cubic ZrOS, Er replacing Zr by r²SCAN with HSE06 band edges (remark: further charges may be stable) -> number of unpaired spins in the 0 charge state (4f electrons not counted) 1, number of unpaired spins in the -1 charge state (4f electrons not counted) 0.00
BaSb2O6 in P-31m, no. 162, Sb vacancy by HSE06 -> (−1/0) CTL above the VBM 2.65 eV, (−1/0) CTL below the CBM 2.18 eV, (−3/−1) CTL above the VBM 3.60 eV, (−3/−1) CTL below the CBM 1.23 eV, (−4/−3) CTL above the VBM 4.55 eV, (−4/−3) CTL below the CBM 0.28 eV
LaIrCo2 in R-3m, no. 166, on the lattice of LaFeCo2 by SevenNet-0 (machine-learned potential) -> lowest optical phonon frequency at Γ (imaginary shown as negative) 51.84 cm⁻¹
Ca2NiAtO6 in P21/c, no. 14 by r²SCAN+U -> Fermi-level density of states g(EF) in the presence of SOC 0.05 per eV per atom